r2SCAN meta-GGA predicts that LaPt3As (lanthanum platinum arsenide) (No. 129) has a volume of the conventional unit cell (10 atoms) of 193.3 Å³.

r2SCAN meta-GGA predicts that MgHg2MnTe4 (magnesium mercury manganese telluride) (No. 115) has a volume of the conventional unit cell (Z = 1) of 272.7 Å³.

HSE12 gives NbIrSi (niobium iridium silicide) (No. 62) a volume of the conventional unit cell of 174.7 Å³ and a number of formula units Z of 4.

DFT (PBEsol) predicts that intermetallic V2CrW3Pt6 (No. 12) (remark: not the ground state) has a volume of the conventional unit cell of 345.9 Å³ and a number of formula units Z of 2.